Calculations on ScHf3N (scandium hafnium nitride) (Pmn21) with r²SCAN yield a R(450 nm) of 49 %, a R(550 nm) of 48 %, a R(633 nm) of 51 % and a R(650 nm) of 51 %. Calculations on I-42m Cu2ZnGeSe4(101) on I-42d CuInS2(101) with r2SCAN+rVV10 yield a work of interfacial separation of 1.51 J/m2, a shortest nearest-neighbour distance across the interface of 2.26 Å and an interface dipole of 0.294 eV. Calculations on a (101)-oriented surface of Nb4AlB (niobium aluminum boride) (P4/mcc) (7.7 Å thin film) with HSE yield a computed bandgap of 0.00 eV. Calculations on an orthorhombic silicon disulfide (110)/tetragonal Ba2ZrO4 (110) junction with r2SCAN+rVV10 with HSE06 band edges yield a valence band discontinuity ΔEv (positive if higher in the film) of -0.93 eV and a conduction band discontinuity ΔEc (positive if higher in the film) of -1.66 eV. Calculations on HfTaO3N (P21) with r²SCAN yield a ΔE(VB1–VB2) of 0.07 eV. Calculations on K6MgO4 (potassium magnesium oxide) (P63mc) with r²SCAN yield a Fröhlich coupling constant α for electrons of 2.96, an electron polaron binding energy of 142 meV, a polaron-renormalized electron effective mass of 1.1 m0, a hole polaron coupling constant (Froehlich alpha) of 7.42 and an average LO phonon energy of 46 meV. With r²SCAN, we obtain for β-Ti2Se an occupation n_3d per Ti atom of 3.1, a barycentre of the filled part of the Ti 3d band referenced to the Fermi energy of -1.73 eV, an occupation n_4p per Se atom of 4.5 and a barycentre of the filled part of the Se 4p band referenced to the Fermi energy of -5.80 eV. With r²SCAN, we obtain for Mg3Ga2S6 (magnesium gallium sulfide) (R3) an electronic part of the relative permittivity (εel) of 4.38, an ε_ion of 3.11, an index of refraction (n) of 2.09, a birefringence Δn of 0.016, a reflectance R (hν < Eg) of 0.125 and an electronic polarizability of 32.1 Å³ per formula unit. With r2SCAN+rVV10, we obtain for Tl3LaPu2Se6 (thallium lanthanum plutonium selenide) (C2/m) a largest sphere-integrated spin magnetisation of 4.83 μ_B. With r2SCAN with HSE06's shift, we obtain for amorphous Si0.88Al0.12O1.94 (remark: a learned potential made the glass) a computed optical band gap (Tauc) of 7.388 eV and a n at 633 nm of 1.479. Calculations on KOH·H2O (P21/c) with GW (G0W0 from r2SCAN) yield a computed bandgap of 8.10 eV. With HSE, we obtain for Ta2O3(SO3)2 (P21/c) a computed bandgap of 3.97 eV.